Simulation summary

Compound & Space group & Case & Method & Remark & Result \\
\hline
orthorhombic AlIn$_{4}$P$_{4}$Sb & Imm2 & - & MACE-MPA-0 (machine-learned potential) & - & volume 26.9 Å³ per atom \\
SrLa3Se4 & Cmmm & - & r2SCAN+rVV10 & - & mean atoms-in-molecules (AIM) charge on Sr 1.42 e; mean atoms-in-molecules (AIM) charge on La 1.57 e; mean atoms-in-molecules (AIM) charge on Se -1.53 e \\
trigonal Ga$_{2}$Ru$_{2}$Ge & P-3m1 & - & RPA@r2SCAN & - & formation energy -0.19 eV per atom \\
VSi2 & Fddd & - & r²SCAN & - & density of states at the Fermi energy 0.43 per eV per atom \\
monoclinic SnSmF$_{7}$ & P2$_{1}$/c & at 300 K & r²SCAN & - & third- to second-order force ratio F$_{3}$/F$_{2}$ in percent at classical thermal displacements 18; percentage contribution of four-phonon processes to the scattering of heat-carrying phonons 12; Wigner coherence term as a percentage of total κ$_{L}$ 22 \\
monoclinic Au$_{2}$FeCuO$_{6}$ & C2/c & - & r2SCAN+U shifted to the HSE06 gap & - & calculated offset of the absorption onset above the band gap 0.08 eV; direct optical absorption onset E$_{onset}$ at 10 μm⁻¹ 1.66 eV; optical absorption coefficient for vertical transitions at a wavelength of 589 nm 21 per μm; ideal solar conversion efficiency of a 0.5 micron thick PV cell without phonon-assisted absorption 30.6 % \\
orthorhombic Sn$_{4}$Ca$_{23}$NaO$_{32}$ & Cmmm & - & r2SCANh & - & D$_{calc}$ 3.73 g/cm3; signed distance to the hull of all other phases (positive above) 40 meV per atom \\
Ti3Ir4In & P4/mmm & - & r²SCAN & - & ε$_{2}$^inter(3 eV) 26; ε$_{2}$^inter(5 eV) 12 \\
InAlPAs & R3m & -1% biaxial strain in the (0001) plane & PBEsol & without LO-TO splitting & highest Γ-point phonon frequency 416 1/cm \\
orthorhombic GaMnCa$_{2}$S$_{5}$ & Cmc2$_{1}$ & - & r²SCAN & - & calculated bandgap 0.19 eV \\
GeSi5C2 & Pmm2 & +3.6% uniaxial strain along [100], other dimensions held & GFN1-xTB (tight binding) & - & strain energy 14.84 meV per atom; uniaxial tensile stress (negative in compression) 7.862 GPa \\
Sr4Ti3O10 & I4/mmm & temperature: 300 & PBEsol & - & lattice thermal conductivity κ$_{l}$ parallel to c at T = 300 K from Boltzmann transport calculations with the PBEsol functional 4.18 W/(m·K) \\
orthorhombic SnSr$_{2}$ & Pnma & - & r²SCAN & - & Bader volume averaged over Sr sites 24.3 Å³; Bader volume averaged over Sn sites 66.2 Å³ \\
rhombohedral Mn$_{8}$Ti$_{2}$ZrHf & R3m & - & r²SCAN & - & D$_{calc}$ 7.34 g/cm3; energy of cohesion 4.06 eV per atom; DOS at the Fermi level 0.65 per eV per atom \\
orthorhombic Al$_{2}$Ga$_{2}$As$_{3}$Sb & Cmm2 & +3% uniaxial strain along [010] & MACE-MPA-0 (machine-learned potential) & - & strain energy 5.177 meV per atom; uniaxial tensile stress (negative in compression) 2.209 GPa \\
tetragonal PtCo$_{2}$Nb$_{2}$ & P4/mbm & - & r²SCAN & - & mean atoms-in-molecules (AIM) charge on Nb 1.28 e; mean atoms-in-molecules (AIM) charge on Co -0.73 e; mean atoms-in-molecules (AIM) charge on Pt -1.10 e \\
Ni2HfSb & P63/mmc & - & PBEsol + SOC & - & intrinsic resistivity at 300 K 48.0 micro-ohm cm \\
PbFe12O19 & P63/mmc & - & r2SCAN0 & - & formation energy -1.99 eV per atom \\
rhombohedral RhGdH$_{6}$ & R-3m & - & r²SCAN & - & formation energy -0.45 eV per atom \\
Ti5CoRh4 & P4/mmm & - & r²SCAN & - & bulk elastic modulus 185 GPa \\
hexagonal In$_{2}$PdPtTi$_{2}$ & P-6m2 & Ga-on-In substitution (next to 3 Pd, 2 Pt and 6 Ti), 1 in 12 & HSE06 & - & substitutional energy -0.50 eV \\
Ti5Si2Sb & I4/mcm & - & r²SCAN & - & reflectance (λ = 450 nm) 43 %; reflectance (λ = 550 nm) 50 %; reflectance (λ = 633 nm) 48 %; reflectance (λ = 650 nm) 48 % \\
trigonal ThInTlCl$_{6}$ & P-31c & - & r2SCAN+rVV10 & - & E_above_hull 86 meV per atom; energy of cohesion 4.01 eV per atom; D$_{calc}$ 4.09 g/cm3; ΔE$_{f}$ with SOC -1.854 eV per atom \\
Ni3Cu3Zn2 & Pmmm & - & r²SCAN & - & volume 11.4 Å³ per atom \\
Ho6WO12 & R-3 & at 600 K & r²SCAN & - & single-grain lattice thermal conductivity κ$_{l}$ (a axis, 100 nm grain) 1.8 W/(m·K); intragranular κ$_{lat}$ along the b axis (grain size 100 nm) 1.8 W/(m·K); lattice contribution to the thermal conductivity along c within one grain of size 100 nm 2.2 W/(m·K) \\
orthorhombic ZrLaS$_{3}$ & Pnma & - & r²SCAN & - & principal component of the electric field gradient at the lanthanum site -4.76 ×10²¹ V/m²; (V$_{xx}$ − V$_{yy}$)/V$_{zz}$ at the La site 0.50; absolute value of the nuclear quadrupole coupling constant of lanthanum 23.7 MHz; highest pure quadrupole resonance frequency of lanthanum 4.95 MHz; principal component of the electric field gradient at the zirconium site -4.95 ×10²¹ V/m²; (V$_{xx}$ − V$_{yy}$)/V$_{zz}$ at the Zr site 0.16 \\
TiV2W & Fm-3m & - & r²SCAN & - & Ti 3d PDOS at E$_{F}$ (states/eV/Ti atom) 0.74; V 3d PDOS at E$_{F}$ (states/eV/V atom) 1.02; W 5d PDOS at E$_{F}$ (states/eV/W atom) 0.30 \\
monoclinic Pd$_{2}$Co$_{2}$ZrHf$_{2}$As$_{4}$ & Pm & - & r²SCAN & - & d ln μ/d ln V of the magnetic moment μ 2.77; inverse volume compressibility 141 GPa \\
cubic IrRhSi & F-43m & - & r²SCAN & - & plasma frequency ω$_{p}$ 8.41 eV; root-mean-square Fermi velocity 7.23 ×10⁵ m/s; figure of merit ρ$_{0λ}$ 5.75 ×10⁻¹⁶ Ω m² \\
SnVMoS6 & P3m1 & at 4 GPa & r2SCAN+rVV10 & - & DOS near E$_{F}$ (about ±0.2 eV) 0.275 states/eV per atom; spin polarization near E$_{F}$ 53.93 %; maximum spin magnetic moment on a single atom 1.260 μB \\
Hf3N & P6322 & - & r²SCAN & - & SC transition temperature (mu star = 0.10) 0.00 K; SC transition temperature (mu star = 0.16) 0.00 K \\
tetragonal AlAuPtPd & P4mm & - & r²SCAN & - & distance between the nearest platinum and aluminum atoms 2.57 angstrom; distance between the nearest palladium and aluminum atoms 2.58 angstrom; distance between the nearest palladium and gold atoms 2.88 angstrom \\